1. PtAu₄Cu₃ in Pmmm: EAM (force field) unit-cell volume (Z = 1) 117.5 Å³
2. VWAl in P3m1: MACE-MPA-0 (machine-learned potential) unit-cell volume (3 atoms) 44.05 Å³
3. CaLu₂SbN in P4/mmm: SG4 unit-cell volume (5 atoms) 102.3 Å³, volume per atom 20.46 Å³
4. Cs₂Rb₂Na₈As₃P in Fmm2: SevenNet-0 (machine-learned potential) (remark: doubtful: it relaxed to a cell whose proportions differ from the given one's by over 8%) unit-cell volume 2181 Å³, number of formula units Z 4
5. La₃InO₆ in P2₁/c: r2SCAN unit-cell volume 312.8 Å³, number of atoms in the cell 20
6. Ba₄Mg₂O₃N₂ in P3̄m1: r2SCAN unit-cell volume 206.6 Å³, number of atoms in the cell 11
7. Sr₄Sb₂O in I4mm: rev-vdW-DF2 unit-cell volume 424.3 Å³, number of formula units Z 2, volume per atom 30.31 Å³
8. InAlAsSb in P3m1: HSE06 unit-cell volume 230.1 Å³, number of formula units Z 2
9. Sr₃As₄ in Fdd2: r²SCAN+rVV10 unit-cell volume (Z = 8) 1583 Å³
10. wurtzite HgSe: Stillinger-Weber (force field) unit-cell volume (4 atoms) 112.6 Å³, volume per atom 28.15 Å³
11. Cs2MgZnF6 in Fm-3m: PBEsol+U unit-cell volume 579.5 Å³, number of formula units Z 4
12. Li₂MgF₄ in Imma: r²SCAN+U unit-cell volume (28 atoms) 279.7 Å³, volume per atom 9.990 Å³